Simulation summary

* Ni<sub>2</sub>MoO<sub>6</sub> (No. 2): r²SCAN+U unit cell volume 259.0 Å³, number of atoms in the cell 18